Computed values

crystal & space group & functional & result \\
\hline
CsYSn2O6 & P4/mmm & PET-OMat-S (machine-learned potential) & volume of the conventional unit cell 140.5 Å³; number of atoms in the cell 10; volume per atom 14.05 Å³ \\
tetragonal NbZr & P4/nmm & vdW-DF-cx & volume of the conventional unit cell 79.49 Å³; number of formula units Z 2 \\
B2 CuY & - & LAK & cell volume V 43.97 Å³; number of formula units Z 1 \\
HfPd2Pt & P4/mmm & DFT-PBEsol & unit-cell volume (Z = 1) 62.36 Å³ \\
orthorhombic Ge$_3$IrSr & Fmm2 & SG4 & cell volume 396.3 Å³; number of formula units Z 4 \\
Sc2InGaSe6 & R3 & DFT-r2SCAN & cell volume (hexagonal axes) 725.9 Å³; number of atoms in the cell 30 \\
tetragonal CsNaTe & P4/nmm & DFT-PBE & unit-cell volume 248.6 Å³; number of atoms in the cell 6 \\
tetragonal BaHf$_2$O$_6$Sr & I$\bar{4}$2m & SevenNet-l3i5 (machine-learned potential) & cell volume V 288.1 Å³; number of atoms in the cell 20 \\